Computed values

Formula, Symmetry, Functional, Result
Ga5InP4Sb2, P3m1, MS1, unit-cell volume 290.1 Å³; number of atoms in the cell 12
pyrite-type PtSb2, Pa-3, MACE-MPA-0 (machine-learned potential), unit cell volume (12 atoms) 281.4 Å³